Simulation summary

Crystal	Space group	Functional	Result	measured
CoO4Re	Cmmm	r2SCAN+U	calculated direct band gap 1.39 eV; calculated band gap including spin-orbit coupling 0.87 eV	-
Cu2CoSnSe4	I-4	DFT-HSE06	calculated direct band gap 1.15 eV; calculated band gap including spin-orbit coupling 1.06 eV	-
Ra3SeSi3Sn	Pnma	DFT-HSE06	calculated direct band gap 1.36 eV; calculated band gap including spin-orbit coupling 1.34 eV	-
NaTlSe	Pnma	DFT-HSE06	calculated direct band gap 1.74 eV; calculated band gap including spin-orbit coupling 1.35 eV; calculated smallest same-k valence-to-conduction gap with SOC 1.61 eV	-
B2GeMgO6	C2/c	DFT-r2SCAN	calculated direct band gap 4.94 eV	-
AgCu6Mo5O24V	P1	DFT-HSE06	calculated direct band gap 2.44 eV	-
AsGaO6Sn	P-31c	DFT-HSE06	calculated direct band gap 3.17 eV; calculated band gap including spin-orbit coupling 3.13 eV; calculated smallest same-k valence-to-conduction gap with SOC 3.17 eV	-
B2BaCuO5	C2	B3LYP	calculated direct band gap 4.12 eV	-
HfLaO6Sb	P312	DFT-HSE06	calculated direct band gap 5.30 eV; density 6.86 g cm⁻³; energy relative to competing phases 31 meV atom⁻¹	-
C24H28B2N4Ni	P-1	DFT-HSE06	calculated direct band gap 4.13 eV; calculated band gap including spin-orbit coupling 4.09 eV	-
CeCoH6	R-3m	DFT-HSE06	calculated direct band gap 2.75 eV	-
Se4Sn3Sr	Pm	HSEsol	calculated direct band gap 0.88 eV; calculated band gap including spin-orbit coupling 0.75 eV; density 5.83 g cm⁻³; energy relative to competing phases 31 meV atom⁻¹	-
Ba2F6Mn	P-3m1	r2SCAN+U	calculated direct band gap 4.94 eV	-
magnesium monosulfide	F-43m	DFT-HSE06	calculated direct band gap 4.53 eV; density 2.06 g cm⁻³; energy relative to competing phases 22 meV atom⁻¹	MgS (cubic, Fm-3m): density = 2.68 g/cm³ (298 K)
ScAlF6	Fm-3m	DFT-HSE06	calculated direct band gap 9.22 eV; calculated band gap including spin-orbit coupling 9.20 eV	-
CaCrO3	C2/c	DFT-HSE06	calculated direct band gap 1.84 eV	-
C10H4F4O2	P-1	DFT-HSE06	calculated direct band gap 5.11 eV; calculated band gap including spin-orbit coupling 5.11 eV	-
AgCa2CoN2	Pmmm	DFT-HSE06	calculated direct band gap 1.05 eV	-
V3CS3	P21/m	DFT-HSE06	calculated direct band gap 0.23 eV	-
O17S6	P1	DFT-HSE06	calculated direct band gap 4.51 eV	-
AgF6GaK2	Fm-3m	DFT-HSE06	calculated direct band gap 4.27 eV; calculated band gap including spin-orbit coupling 4.22 eV	-
AgCs2F4Li	I-4	DFT-r2SCAN	calculated direct band gap 3.37 eV	-
C24H28B2N16O2Sr	P-1	DFT-HSE06	calculated direct band gap 5.53 eV; calculated band gap including spin-orbit coupling 5.50 eV	-
AcPa2NpO8	I-4m2	DFT-HSE06	calculated direct band gap 1.13 eV	-